Calculations on rhombohedral RbKNa₄As₂ (space group R-3m) with DFT-r2SCAN yield a magnetic moment of 0.00 μB/formula unit.
Calculations on KPbPu2Br8 (space group P2/m) with r2SCAN+rVV10 yield a magnetic moment of 11.00 μB/formula unit.